Simulation summary

With r²SCAN, we obtain for Rb₂PdBrF₃ (No. 38) a unit cell volume of 316.0 Å³ and a number of atoms in the cell of 14.
With r²SCAN, we obtain for TiTaNbAl₅ (No. 123) a unit cell volume of 129.0 Å³, a number of atoms in the cell of 8 and a volume per atom of 16.13 Å³.
With PBE, we obtain for MgHf₃ReRh₃ (No. 160) a unit cell volume (hexagonal axes, Z = 3) of 407.0 Å³ and a volume per atom of 16.96 Å³.
With HISS, we obtain for TaGe (No. 109) a unit cell volume of 140.4 Å³ and a number of formula units Z of 4.
With r²SCAN, we obtain for antiperovskite lithium oxybromide (No. 221) a unit cell volume (Z = 1) of 61.75 Å³.
Calculations on TiMnIrSn (F-43m) with PET-OMat-S (machine-learned potential) yield a unit cell volume (16 atoms) of 241.8 Å³ and a volume per atom of 15.12 Å³.
Calculations on SiGe7 (Pmm2) with PET-MAD-S 1.6 (machine-learned potential) yield a conventional cell volume of 180.3 Å³ and a number of atoms in the cell of 8.
With optB86b-vdW, we obtain for AuNi₂Zn (No. 119) a cell volume (Z = 2) of 103.7 Å³.
With PBEsol, we obtain for L21 AuAgZn₂ a unit cell volume of 243.7 Å³ and a number of formula units Z of 4.
Calculations on Cu₃Mn(SeO₃)₄ (No. 2) with r2SCAN+U yield a unit cell volume of 237.2 Å³, a number of atoms in the cell of 20 and a volume per atom of 11.86 Å³.
With rigid-ion Morse (force field), we obtain for Ba₂SrZn₃O₆ (No. 5) a volume of the conventional unit cell (Z = 2) of 394.5 Å³ and a volume per atom of 16.44 Å³.
With r2SCAN+SOC, we obtain for SrRhSi₆ (No. 123) a unit cell volume (8 atoms) of 137.8 Å³.
Calculations on GeSi₅ (No. 44) with GFN1-xTB (tight binding) yield a unit cell volume of 268.5 Å³, a number of formula units Z of 2 and a volume per atom of 22.37 Å³.
Calculations on ZrGeSb (No. 129) with r²SCAN yield a unit cell volume (Z = 2) of 127.2 Å³.
With PET-OMAD-S (machine-learned potential), we obtain for ordered Hg₀.₅Mg₀.₅Te (No. 160) a cell volume V (hexagonal axes) of 407.4 Å³ and a number of atoms in the cell of 12.
Calculations on AcAgOS (P4/nmm) with PBEsol yield a unit-cell volume (8 atoms) of 153.4 Å³.